SrLa2SnO6 (R3) / MACE-MPA-0 (machine-learned potential) (remark: without LO-TO splitting) / highest phonon wavenumber at q = 0 (without LO–TO splitting) 544 cm-1
B2 PbS, at p = 1.5 GPa / r2SCAN+D3(BJ) (remark: doubtful) / density of states within about 0.2 eV of the Fermi energy 0.265 states/eV per atom
TiWAl (I4mm) / SevenNet-l3i5 (machine-learned potential) (remark: doubtful: it relaxed to a cell whose proportions differ from the given one's by over 8%) / mean atomic volume 15.7 Å3/atom
CuCo4GaS8 (F-43m), p-type transport / r2SCAN + SOC (remark: The undoped crystal's own electrons and holes change the coefficient by 10 μV/K or more up to 10¹⁸ per cm³ at 600 K and up to 10²⁰ at 900 K, and the second set's often at heavier doping and lower temperature too. Those values, of which some even have their sign reversed, hang on the gap, and on giving electrons and holes the same relaxation time. r2SCAN usually makes a gap too narrow. HSE06 gives these bands a gap of 1.56 eV) / thermopower at 600 K for a doping level of 1e+18 cm⁻³ 486 μV/K / thermopower at 600 K for a doping level of 1e+19 cm⁻³ 651 μV/K / thermopower at 600 K for a doping level of 1e+20 cm⁻³ 458 μV/K / thermopower at 600 K for a doping level of 1e+21 cm⁻³ 257 μV/K
Tl3MoBr7 (Cm) / r2SCAN+U+rVV10 / number of electrons in occupied 6s states per Tl atom 1.9 / thallium 6s band centre (filled states only, valence band top at zero) -4.39 eV / number of electrons in occupied 6p states per Tl atom 0.9 / number of electrons in occupied 4d states per Mo atom 4.6 / molybdenum 4d band centre (filled states only, valence band top at zero) -3.26 eV / number of electrons in occupied 4p states per Br atom 5.3
PbRu(PO4)2 (C2/m) / r²SCAN / zz component of the P electric-field-gradient tensor in its principal axis system -2.84 ×10²¹ V/m² / asymmetry parameter of the electric field gradient at P 0.15
NaPrTe2 (Fd-3m), Sb on Te's site / r2SCAN+rVV10 with HSE06 band edges (remark: further charges may be stable; 4f levels left out) / trap level Et − Ev (0/-) 0.67 eV / trap depth Ec − Et (0/-) 0.95 eV
D019 TiAl3 / PBEsol+DMFT / highest long-lived on-site d-electron moment in the paramagnetic (PM) phase 0.210 Bohr magnetons / largest equal-time local magnetic moment of any d shell 1.679 Bohr magnetons / quasi-particle mass in units of the bare band mass 1.146
TlC4O2F2 (P-1) / B3PW91 / calculated smallest valence-to-conduction band gap at the same k-point 4.409 eV
CdAl4SbAs3Se (Pm), +2.25% biaxial strain in the (100) plane / HSE / calculated smallest valence-to-conduction band gap at the same k-point 1.452 eV / harmonic mean of the directional hole effective masses 0.283 m_e / strain energy per atom 10.49 meV per atom / average in-plane stress (σxx + σyy)/2 (tensile > 0) 2.968 GPa
FeCo3Ir (C2/m) / r²SCAN / ρλ product along the least favorable axis 10.2 ×10⁻¹⁶ Ω m² / transport spin polarisation 38 %
ScZrSi2P2 (P4mm), cell parameters taken from ScZrSi2As2 / PET-MAD-S 1.6 (machine-learned potential) (remark: without LO-TO splitting) / highest phonon wavenumber at q = 0 (without LO–TO splitting) 317 cm-1
Sc4RuPd2Sn (R-3m) / r²SCAN / ratio of absorption cross-section to particle volume for a small sphere suspended in water at wavelengths of 400 to 700 nm 19 μm²/μm³ / ratio of absorption cross-section to particle volume for a small sphere suspended in water at wavelengths of 700 to 1350 nm 8.5 μm²/μm³
LaPdBi (F-43m), conduction electrons / r2SCAN + SOC (remark: The undoped crystal's own electrons and holes change the coefficient by 10 μV/K or more up to 10¹⁹ per cm³ at 300 K, up to 10²⁰ at 600 K and up to 10²⁰ at 900 K, and the second set's often at heavier doping and lower temperature too. Those values, of which some even have their sign reversed, hang on the gap, and on giving electrons and holes the same relaxation time. HSE06 gives these bands a gap of 0.24 eV) / thermopower at 300 K for a doping level of 1e+18 cm⁻³ -104 μV/K / thermopower at 300 K for a doping level of 1e+19 cm⁻³ -396 μV/K / thermopower at 300 K for a doping level of 1e+20 cm⁻³ -220 μV/K / thermopower at 300 K for a doping level of 1e+21 cm⁻³ -55 μV/K
SrFe2(P2O7)2 (P-1), temp. 600 K / r2SCAN+U / lattice thermal conductivity κL of an individual 100 nm crystallite along the a axis 1.6 W m-1 K-1 / intragrain lattice thermal conductivity along b for a grain size of 100 nm 1.7 W m-1 K-1 / c-axis κph within one 100 nm crystallite 1.3 W m-1 K-1
RbDyZnTe3 (Cmcm) / r2SCAN+rVV10 / RMS atomic displacement (Rb, a axis, 298 K) 0.139 Å / rms displacement of Rb along the b axis at 298 K 0.146 Å / Rb c-axis RMS displacement at 298 K 0.201 Å / RMS atomic displacement (Dy, a axis, 298 K) 0.101 Å / rms displacement of Dy along the b axis at 298 K 0.135 Å / Dy c-axis RMS displacement at 298 K 0.108 Å